AM05 predicts that ordered Si0.25Ge0.75C (Pm, #6) (remark: doubtful: it includes the strain energy of another functional's geometry) has an enthalpy of formation of 0.82 eV per atom.
In the lab, AuCl3 (P21/c) shows a formation enthalpy of -118 kJ/mol (298 K). revPBE+D3 predicts that AuCl3 (gold chloride) (P2_1/c, #14) has an enthalpy of formation of -0.31 eV per atom.
r²SCAN gives ordered TiIn0.2Al0.8 (P4/mmm, #123) an enthalpy of formation of -0.41 eV per atom.
r²SCAN gives the Ca-Y-Au compound CaY3Au4 (R-3m, #166) an enthalpy of formation of -0.90 eV per atom.
LDA gives VBrCl (P3m1, #156) (remark: not the ground state) an enthalpy of formation of -1.38 eV per atom.
r²SCAN gives Cu6Zn3As4S12 (R3) an enthalpy of formation of -0.43 eV per atom.
r²SCAN predicts that the Ba-Rh-In compound BaRhIn4 (Pmma, #51) has an enthalpy of formation of -0.54 eV per atom.
PET-OMat-S (machine-learned potential) predicts that YZrSnC (P-3m1) has an enthalpy of formation of -0.69 eV per atom.